First-principles data

| crystal | space group | functional | result |
|---|---|---|---|
| intermetallic MgTi₂Pt₂ | P4/mbm | r2SCAN | ΔE_hull 42 meV per atom; cohesive energy 5.32 eV/atom; DOS at the Fermi level 0.46 per eV per atom; bare Sommerfeld coefficient 5.40 mJ/(mol K²); D_calc 10.05 g/cm3; formation enthalpy with spin-orbit coupling -0.829 eV/atom |
| ZrTiAs2 | P63mc | r2SCAN | ΔE_hull 9 meV per atom; cohesive energy 5.22 eV/atom; DOS at the Fermi level 0.41 per eV per atom; bare Sommerfeld coefficient 3.84 mJ/(mol K²); D_calc 6.35 g/cm3 |
| intermetallic Sr₂LaPd | Cmcm | r2SCAN | ΔE_hull 87 meV per atom; cohesive energy 3.24 eV/atom; DOS at the Fermi level 0.79 per eV per atom; bare Sommerfeld coefficient 7.48 mJ/(mol K²); D_calc 4.61 g/cm3 |
| intermetallic Ca₂PdCu₃Sn₄ | P4̄m2 | r2SCAN | ΔE_hull 47 meV per atom; cohesive energy 3.70 eV/atom; DOS at the Fermi level 0.42 per eV per atom; bare Sommerfeld coefficient 10.0 mJ/(mol K²); D_calc 6.61 g/cm3; formation enthalpy with spin-orbit coupling -0.395 eV/atom |
| Ba₂Pt₄AuGe₃ (barium platinum gold germanide) | P4̄m2 | r2SCAN | ΔE_hull 77 meV per atom; cohesive energy 4.91 eV/atom; DOS at the Fermi level 0.48 per eV per atom; bare Sommerfeld coefficient 11.4 mJ/(mol K²); D_calc 11.44 g/cm3; formation enthalpy with spin-orbit coupling -0.693 eV/atom |
| intermetallic Ba₂ZnSn₂ | C2/m | r2SCAN | ΔE_hull 70 meV per atom; cohesive energy 3.06 eV/atom; DOS at the Fermi level 0.49 per eV per atom; bare Sommerfeld coefficient 5.80 mJ/(mol K²); D_calc 5.51 g/cm3; formation enthalpy with spin-orbit coupling -0.652 eV/atom |
| TaPd4Au4 | I4/mmm | r2SCAN | ΔE_hull 4 meV per atom; cohesive energy 4.49 eV/atom; DOS at the Fermi level 0.31 per eV per atom; bare Sommerfeld coefficient 6.66 mJ/(mol K²); D_calc 15.87 g/cm3; formation enthalpy with spin-orbit coupling -0.270 eV/atom |
| intermetallic Ta₅MoMn₄ | P4/mmm | r2SCAN | ΔE_hull 37 meV per atom; cohesive energy 5.94 eV/atom; DOS at the Fermi level 0.52 per eV per atom; bare Sommerfeld coefficient 12.3 mJ/(mol K²); D_calc 13.83 g/cm3; formation enthalpy with spin-orbit coupling -0.120 eV/atom |